Calculated properties

compound; space group; system; experiment; method; remark; calculated energy gap [eV]
Ac2BrF5; Immm, No. 71; -; -; DFT-HSE06; -; 6.68
BaAgF5; P-1, No. 2; -; -; DFT-HSE06; -; 3.62
GePBr; P63mc, No. 186; at 2 GPa; -; r²SCAN+D3(BJ); -; 0.17
W2Mn3Si; P63/mmc, No. 194; -; -; DFT-r2SCAN; -; 0.00
SrTiV2O8; P-3m1, No. 164; +1.2% biaxial strain in the (11-20) plane; -; DFT-HSE06; -; 3.78
Y3Ga3Cr2O12; Ia-3d, No. 230; -; -; DFT-HSE06; -; 4.84
YMnF5; C2/c, No. 15; -; -; DFT-HSE06; -; 5.51
Ba2CrH6; Fm-3m, No. 225; -; -; DFT-r2SCAN; -; 0.00
GaS (gallium(II) sulfide); Pnnm, No. 58; -; GaS (β): band gap 2.5 eV (indirect); r²SCAN+D4; -; 2.28
Co2PaUO8; I-4m2; -; -; DFT-HSE06; -; 2.09
Sr6CdHf(BO3)6; R-3, No. 148; -; -; DFT-HSE06; -; 6.01
HfRe2S3Se2Te; Cm, No. 8; -0.8% biaxial strain in the (001) plane; -; rev-vdW-DF2; -; 0.40
NaCaAt3; P63/mmc, No. 194; -; -; LDA (VWN); -; 1.47
alpha-CO; P213; at 0.5 GPa; -; HSE06+D3; -; 7.86
Na2PuHfS4; P2/m; -; -; DFT-r2SCAN; -; 0.00
Tb4GaSbS9; Aea2; on the r2SCAN structure; band gap 2.44 eV (orthorhombic); r²SCANh; 4f levels left out; 3.17
SrCuF4; I4/mcm, No. 140; -; -; DFT-HSE06; -; 5.56
Zr6MoAg; C2/m; (100) surface, 4.7 Å film; -; r²SCAN+SOC; -; 0.00
LaO2; P-1, No. 2; -; -; DFT-HSE06; -; 0.00
CaMnRhP2; I-4m2, No. 119; -0.5% uniaxial strain along [100]; -; DFT-HSE06; -; 0.00
Na2MgSnSi4O12; P2/c, No. 13; -; -; DFT-HSE06; -; 5.63
InPS3Se; P1; +3% uniaxial strain along [001], other dimensions held; -; GW (G₀W₀@HSE06); -; 3.76
C18H12CrN3O2; P-1, No. 2; -; -; r²SCAN+rVV10; -; 1.86
NaMgMnCl6; C2/c, No. 15; -; -; DFT-HSE06; -; 1.82